First-principles data

- cubic Cu12Si3S8 (space group Fm-3m, no. 225), element: Si: an NMR calculation (GIPAW in r2SCAN-L) maximum span Ω of the ²⁹Si magnetic shielding tensor 0 ppm
- monoclinic LaSrI4 (010) surface (space group C2/c, no. 15), 2 I termination above Sr: r2SCAN+rVV10 half the trace of the surface stress tensor (tensile positive) 0.0 N/m
- Rb3AcSb2O6 (space group P-3m1): r2SCAN shifted to the HSE06 gap static index of refraction (electronic only) 1.83, high-frequency dielectric constant ε_∞ 3.34, refractive index at 589 nm 1.88, optical birefringence (λ → ∞) 0.063, birefringence Δn at 589 nm 0.080, Abbe value 22
- tetragonal Pd2TbGe2 (space group I4/mmm, no. 139): r2SCAN interband ε_2 at 3 eV 9.0, interband ε_2 at 5 eV 8.2
- Cu2Au4Ga (space group I4/mmm): r2SCAN elastic constant C11 154 GPa, elastic constant C12 129 GPa, elastic constant C13 130 GPa, elastic constant C33 134 GPa, elastic constant C44 56.6 GPa, elastic constant C66 43.8 GPa
- monoclinic TiFeBi2O6 (space group Pm, no. 6): r2SCAN+U mean atomic volume 14 Å3/atom
- tetragonal Zr5Ge3 (space group I4/mcm, no. 140): r2SCAN average atomic basin volume of zirconium from Bader analysis 17.3 Å3, average atomic basin volume of germanium from Bader analysis 24.0 Å3
- monoclinic SnMgCa2Cl8 (space group P2/m, no. 10): HSE06 calculated E_g (direct) 4.43 eV, calculated band-gap energy (incl. SOC) 4.01 eV, calculated direct gap E_g,dir with spin-orbit coupling included 4.37 eV
- Mn2Fe2NiIrAl2 (space group P-4m2): r2SCAN PDOS(E_F) of manganese 3d orbitals per eV per atom of Mn 0.48, PDOS(E_F) of iron 3d orbitals per eV per atom of Fe 1.09, PDOS(E_F) of nickel 3d orbitals per eV per atom of Ni 0.33, PDOS(E_F) of iridium 5d orbitals per eV per atom of Ir 0.48, PDOS(E_F) of aluminum 3p orbitals per eV per atom of Al 0.23
- hexagonal NdGa2 (10-12)/spinel zinc rhodium oxide (100): r2SCAN+rVV10 (remark: this method failed a lab check: work of separation) work of interfacial separation 4.38 J/m2
- rhombohedral CuCoO3 (space group R-3, no. 148), Rh(Co) center, sublattice concentration 1/8: PBEsol electronic DOS in a window of about ±0.4 eV centered on the Fermi energy 0.807 states/eV per atom, near-E_F spin polarization -0.85 %, maximum atom-resolved spin moment 0.301 μ_B
- orthorhombic Al9Pd4Sc11 (space group Cmmm, no. 65): r2SCAN R at λ = 450 nm 54 %, R at λ = 550 nm 57 %, R at λ = 633 nm 57 %, R at λ = 650 nm 57 %